Simulation summary

Within PBEsol, MgLa₂GeO₆ in P4/mmm is found to have a volume of the conventional unit cell (10 atoms) of 114.7 Å³.
diamond-cubic germanium was studied in SevenNet-l3i5 (machine-learned potential), where its volume of the conventional unit cell equals 190.0 Å³, its number of atoms in the cell equals 8 and its volume per atom equals 23.76 Å³.
Tc₄Os₃Al in P4/mmm was studied in r2SCAN, where its volume of the conventional unit cell (8 atoms) equals 113.0 Å³.
WNb₂Ge₂Si₄ in C2/m was studied in MACE-MPA-0 (machine-learned potential), where its volume of the conventional unit cell (18 atoms) equals 266.8 Å³ and its volume per atom equals 14.82 Å³.
LiCuZnIn₂Te₅ in P1 was studied in r2SCAN+rVV10, where its volume of the conventional unit cell equals 304.9 Å³ and its number of atoms in the cell equals 10.
Within r2SCAN, Ru₄ZnSi₃ in R3̄m is found to have a volume of the conventional unit cell (hexagonal axes) of 300.5 Å³, a number of formula units Z of 3 and a volume per atom of 12.52 Å³.
LaWO₄Br in P1̄ was studied in r2SCAN, where its volume of the conventional unit cell (Z = 2) equals 281.4 Å³ and its volume per atom equals 20.10 Å³.
Zr₅SbAs₂ in I4/mcm was studied in r2SCAN, where its volume of the conventional unit cell (32 atoms) equals 652.8 Å³.
Sr₂Cu in I4/mcm was studied in r2SCAN, where its volume of the conventional unit cell (12 atoms) equals 426.6 Å³.
zinc blende SnSi was studied in LDA, where its volume of the conventional unit cell equals 213.6 Å³, its number of formula units Z equals 4 and its volume per atom equals 26.70 Å³.
CdHg3O4 in Pm was studied in optB86b-vdW, where its volume of the conventional unit cell equals 125.1 Å³ and its number of atoms in the cell equals 8.
Within EAM (force field), Zr₃Co₂Au in P4/mmm is found to have a volume of the conventional unit cell of 107.3 Å³, a number of atoms in the cell of 6 and a volume per atom of 17.88 Å³.
Within PBEsol, Ba₃In₄O₉ in R3 is found to have a volume of the conventional unit cell (hexagonal axes) of 734.0 Å³ and a number of atoms in the cell of 48.
Within r2SCAN, Al₃BAsP₃ in Cm is found to have a volume of the conventional unit cell (Z = 2) of 299.3 Å³.
Li6Sr3Ta2O11 in Pmma was studied in r2SCAN, where its volume of the conventional unit cell (Z = 2) equals 511.7 Å³.
CsCdInTe₃ in C2/c was studied in HSE06, where its volume of the conventional unit cell equals 3987 Å³ and its number of formula units Z equals 16.
cubic vanadium(IV) carbide was studied in PBEsol, where its volume of the conventional unit cell (Z = 4) equals 70.40 Å³.
Cd₃Mg₃S₅Se in Pmm2 was studied in SevenNet-0 (machine-learned potential), where its volume of the conventional unit cell equals 239.5 Å³ and its number of atoms in the cell equals 12.
Within PBE, L12 LaPb₃ is found to have a volume of the conventional unit cell (4 atoms) of 123.5 Å³ and a volume per atom of 30.88 Å³.
Within r2SCAN+rVV10, Nb3S4 in R-3 is found to have a volume of the conventional unit cell (hexagonal axes, Z = 6) of 890.8 Å³.
Ti₃S₅Se in Cm was studied in r2SCAN+rVV10, where its volume of the conventional unit cell equals 356.3 Å³ and its number of formula units Z equals 2.
Within r2SCAN, LiBaSb in P6₃/mmc is found to have a volume of the conventional unit cell of 192.8 Å³ and a number of formula units Z of 2.
C₅Si₃ in Cm was studied in WC, where its volume of the conventional unit cell equals 149.3 Å³ and its number of atoms in the cell equals 16.
InAl₅P₆ in R3 was studied in PBEsol, where its volume of the conventional unit cell (hexagonal axes) equals 762.4 Å³, its number of atoms in the cell equals 36 and its volume per atom equals 21.18 Å³.